Calculated properties

MS-B86bl gives Be4IrGa (space group F-43m) a conventional cell volume (24 atoms) of 231.3 Å³.
PBE+D3 predicts that ordered Li₂Zn₀.₅Cd₀.₅Cl₄ (space group F4̄3m) has a volume of the conventional unit cell of 1155 Å³, a number of atoms in the cell of 56 and a volume per atom of 20.62 Å³.
r²SCAN predicts that CaLaAuIn (space group F-43m) has a unit cell volume (Z = 4) of 440.8 Å³.
r²SCAN gives silver a volume of the unit cell (4 atoms) of 69.20 Å³ and a volume per atom of 17.30 Å³.
r2SCAN+rVV10 predicts that C₁₄H₁₂N₂O (space group P1̄) has a unit-cell volume (58 atoms) of 554.5 Å³.
r²SCAN gives GdLiOSe (space group P4/nmm) a cell volume V of 138.6 Å³ and a number of formula units Z of 2.
GGA-PBE predicts that Y2GeI2 (space group R-3m) has a unit cell volume (hexagonal axes) of 539.7 Å³ and a number of formula units Z of 3.
r2SCAN+rVV10 predicts that IrLaSr (space group P3m1) has a unit-cell volume (Z = 1) of 106.4 Å³.
vdW-DF predicts that Co₃FeY₂B₄ (space group C222) has a volume of the unit cell (Z = 2) of 248.1 Å³.
r²SCAN predicts that Fe₃CuLiSe₄ (space group P4̄3m) has a unit cell volume of 191.1 Å³ and a number of atoms in the cell of 9.
EAM (force field) gives hcp magnesium a unit cell volume of 46.19 Å³ and a number of atoms in the cell of 2.
r²SCAN gives Y₄CSn₂ (space group I4/mmm) a unit cell volume of 365.8 Å³, a number of atoms in the cell of 14 and a volume per atom of 26.13 Å³.
r²SCAN gives Fe₂Lu₃Si₂As (space group Cmcm) a volume of the conventional unit cell of 568.0 Å³ and a number of formula units Z of 4.
r²SCAN gives Ir₆Ni₂Mn (space group P1̄) a cell volume of 240.5 Å³ and a number of formula units Z of 2.
r²SCAN predicts that Sn2CdSeTe2 (space group P3m1) has a volume of the conventional unit cell of 175.9 Å³, a number of atoms in the cell of 6 and a volume per atom of 29.31 Å³.
PET-OMAD-S (machine-learned potential) gives SrRhZnIn (space group R3m) a cell volume V (hexagonal axes, 12 atoms) of 283.7 Å³.
GGA-PBEsol predicts that TiHfSr₂O₆ (space group Amm2) has a unit cell volume of 259.0 Å³, a number of formula units Z of 2 and a volume per atom of 12.95 Å³.
r2SCAN+rVV10 predicts that Y₈AsP₃Te₃ (space group R3̄m) has a cell volume (hexagonal axes) of 1205 Å³, a number of formula units Z of 3 and a volume per atom of 26.78 Å³.
r2SCAN+D4 predicts that GaScCl₄ (space group P2/c) has a unit-cell volume of 322.6 Å³ and a number of formula units Z of 2.
r2SCAN+rVV10 predicts that Zr₃Sc₆CsTe₁₂ (space group P6̄2m) has a unit-cell volume (Z = 1) of 700.5 Å³ and a volume per atom of 31.84 Å³.
SCAN gives tetragonal lanthanum oxychloride a volume of the unit cell (Z = 2) of 116.6 Å³.
r²SCAN predicts that RuAsS (space group P2₁) has a unit-cell volume (Z = 4) of 195.5 Å³.
GGA-PBE gives Fe₃CdO₄ (space group Fmmm) (remark: not the ground state) a conventional cell volume of 399.1 Å³, a number of atoms in the cell of 32 and a volume per atom of 12.47 Å³.
PBEsol+D3 predicts that CsAgPbF6 (space group P312) has a unit cell volume (9 atoms) of 195.5 Å³.